Computed values

r²SCAN run on KB3O5 in C2/c finished: cell volume (Z = 8) = 838.1 Å³
PBEsol run on AlPd2Mg in Fm-3m finished: cell volume = 234.9 Å³, number of atoms in the cell = 16
r²SCAN+rVV10 run on CeRb2Cl8 in C2/m finished: cell volume (Z = 2) = 711.3 Å³, volume per atom = 32.33 Å³
PBE+D3 run on SrCaO2 in P-6m2 finished: cell volume = 62.22 Å³, number of formula units Z = 1
r²SCAN run on Ca12Ga8Al3Si12AsN36 in P1 finished: cell volume = 866.2 Å³, number of formula units Z = 1
RPBE run on GeYSbS4 in I-4m2 finished: cell volume = 345.2 Å³, number of formula units Z = 2
PET-MAD-S 1.6 (machine-learned potential) run on MgBaC4 in Cmmm finished: cell volume = 232.7 Å³, number of atoms in the cell = 12, volume per atom = 19.39 Å³
PBEsol run on MgGeZn2SO3 in Pmm2 finished: cell volume = 132.0 Å³, number of formula units Z = 1
r²SCAN run on bismuth iron oxide in R3m finished: cell volume (hexagonal axes, Z = 3) = 197.9 Å³
PBEsol run on Au3LiO2 in R-3m finished: cell volume (hexagonal axes, Z = 3) = 284.7 Å³
HSE06 run on SrGe2O5 in Pbam finished: cell volume = 369.9 Å³, number of atoms in the cell = 32
LDA run on ZnAg2Ba2O2S2 in I4/mmm finished: cell volume (18 atoms) = 319.6 Å³, volume per atom = 17.76 Å³
PBEsol run on IrCuNiMo in Pmmm finished: cell volume = 51.36 Å³, number of atoms in the cell = 4
r²SCAN run on AcCsSiO4 in Pnma finished: cell volume = 458.6 Å³, number of atoms in the cell = 28, volume per atom = 16.38 Å³
r²SCAN+U run on nickel(II) dichromate in P21 finished: cell volume (20 atoms) = 299.0 Å³
r²SCAN run on Rh5NiMg4 in P4/mmm finished: cell volume = 143.1 Å³, number of formula units Z = 1, volume per atom = 14.31 Å³
PBE0-1/3 run on chalcopyrite CuInSe2 in I-42d finished: cell volume (16 atoms) = 395.3 Å³
PET-OMat-S (machine-learned potential) run on Zr2N in I41/amd finished: cell volume = 198.2 Å³, number of atoms in the cell = 12, volume per atom = 16.52 Å³
r²SCAN run on BaGa2Si2O8 in C2/c finished: cell volume (Z = 8) = 1536 Å³
r²SCAN run on Al2Cu3Nb in P63/mmc finished: cell volume (Z = 2) = 164.3 Å³
r²SCAN run on Sc3SiS2 in Immm finished: cell volume (Z = 2) = 224.4 Å³
r²SCAN run on MnHgPoO6 in P312 finished: cell volume = 116.2 Å³, number of formula units Z = 1
r²SCAN run on uranyl sulphate in P42/m finished: cell volume (Z = 2) = 254.2 Å³
r²SCAN run on Cd2RbCsSbP in P-3m1 finished: cell volume = 427.5 Å³, number of formula units Z = 2
r²SCAN+rVV10 run on In5HgBr6 in C2/m finished: cell volume = 764.9 Å³, number of formula units Z = 2
r²SCAN+rVV10 run on RuFeCa2B2 in P-4m2 finished: cell volume = 112.6 Å³, number of atoms in the cell = 6, volume per atom = 18.77 Å³
MACE-MPA-0+D3(BJ) (machine-learned potential) run on germanium disulphide in Ibam finished: cell volume = 303.2 Å³, number of atoms in the cell = 12
PET-OMat-S (machine-learned potential) run on SbNi8CuSn2 in P3m1 finished: cell volume = 157.3 Å³, number of formula units Z = 1
HSE06 run on MoHf3Si2 in Cmmm finished: cell volume (Z = 2) = 209.5 Å³
rVV10 run on CHN5O3 in Cc finished: cell volume = 437.3 Å³, number of formula units Z = 4
PET-OMat-S (machine-learned potential) run on InAgNi2 in P-3m1 finished: cell volume (Z = 3) = 202.8 Å³
r²SCAN run on ZrAgAl in Pnma finished: cell volume (Z = 4) = 222.7 Å³